Calculated properties

r2SCAN meta-GGA gives CaSrBiAsO6 (space group R3) a volume of the unit cell (hexagonal axes, 30 atoms) of 398.5 Å³.